Task: estimate the HISS result for rhombohedral strontium arsenide [R-3c, rhombohedral].
Answer: electron effective mass m* 0.21 m₀

Q: What does DFT-HSE06 give for O_N in monoclinic YSc5N6 [C2/m, monoclinic] (Wyckoff site 4i, x = 0.26, y = 0, z = 0.74) (remark: further charges may be stable)?
A: The (+/0) CTL above the VBM is 0.95 eV and the (+/0) CTL below the CBM is 0.00 eV.

Q: What does DFT-PBEsol give for hexagonal Cd2ZnS3 [P63mc, hexagonal]?
A: The heat of formation is -0.68 eV per atom.

Task: estimate the DFT-r2SCAN result for tetragonal Sr3Ga2O6 [I4/mmm, tetragonal].
Answer: distance between the nearest gallium and oxygen atoms 1.87 angstrom and distance between the nearest strontium and oxygen atoms 2.46 angstrom